Simulation summary

CsCrF₄ in No. 189 by r2SCAN+U and HSE06 (remark: signs depend on the cell's orientation) => piezoelectric strain coefficient (d11) -0.1 pC/N
CuAl2AsSe2 in I-4m2 by r²SCAN (remark: signs depend on the cell's orientation) => piezoelectric strain coefficient (d15) 0.2 pC/N, piezoelectric strain coefficient (d31) 0.2 pC/N
Zn₄P₆N₁₂Te in No. 217 by r²SCAN (remark: signs depend on the cell's orientation) => piezoelectric strain coefficient (d14) 1.3 pC/N
CaZrV2O8 in I-4m2 by r²SCAN (remark: signs depend on the cell's orientation) => piezoelectric strain coefficient (d15) 1.1 pC/N, piezoelectric strain coefficient (d31) -0.6 pC/N
Ag₃Cu₃P₂S₈ in No. 1 by r²SCAN (remark: signs depend on the cell's orientation) => piezoelectric strain coefficient (d31) -0.1 pC/N, piezoelectric strain coefficient (d32) 0.5 pC/N, piezoelectric strain coefficient (d33) -0.2 pC/N, piezoelectric strain coefficient (d34) -1.6 pC/N, piezoelectric strain coefficient (d35) -7.1 pC/N, piezoelectric strain coefficient (d36) 0.5 pC/N
CsH₂PO₄ in No. 4 by r²SCAN (remark: signs depend on the cell's orientation) => piezoelectric strain coefficient (d34) -7.0 pC/N, piezoelectric strain coefficient (d36) -2.1 pC/N
Ag2MgSiSe4 in I-42m by r2SCAN+rVV10 and r2SCAN (remark: signs depend on the cell's orientation) => piezoelectric strain coefficient (d14) -13.6 pC/N, piezoelectric strain coefficient (d36) -14.1 pC/N
V₄O₇F₅ in No. 1 by r2SCAN+U and HSE06 (remark: signs depend on the cell's orientation) => piezoelectric strain coefficient (d31) -16.4 pC/N, piezoelectric strain coefficient (d32) 0.4 pC/N, piezoelectric strain coefficient (d33) -16.5 pC/N, piezoelectric strain coefficient (d34) 1.9 pC/N, piezoelectric strain coefficient (d35) 8.5 pC/N, piezoelectric strain coefficient (d36) -1.6 pC/N
ordered FeSe₁.₅S₀.₅ in No. 6 by r²SCAN (remark: signs depend on the cell's orientation) => piezoelectric strain coefficient (d31) 0.1 pC/N, piezoelectric strain coefficient (d32) -0.1 pC/N, piezoelectric strain coefficient (d33) -0.2 pC/N, piezoelectric strain coefficient (d35) -0.5 pC/N
MnTaWO₆ in No. 102 by r2SCAN+U and HSE06 (remark: signs depend on the cell's orientation) => piezoelectric strain coefficient (d15) 2.3 pC/N, piezoelectric strain coefficient (d31) -2.0 pC/N, piezoelectric strain coefficient (d33) 1.3 pC/N
CaZn₇O₈ in No. 156 by r²SCAN (remark: signs depend on the cell's orientation) => piezoelectric strain coefficient (d15) -14.4 pC/N, piezoelectric strain coefficient (d22) -1.4 pC/N, piezoelectric strain coefficient (d31) -7.5 pC/N, piezoelectric strain coefficient (d33) 16.2 pC/N
InV₃O₈ in No. 1 by r2SCAN+U and HSE06 (remark: signs depend on the cell's orientation) => piezoelectric strain coefficient (d31) 3.8 pC/N, piezoelectric strain coefficient (d32) -1.2 pC/N, piezoelectric strain coefficient (d33) -2.8 pC/N, piezoelectric strain coefficient (d34) -3.0 pC/N, piezoelectric strain coefficient (d35) -0.9 pC/N, piezoelectric strain coefficient (d36) -0.4 pC/N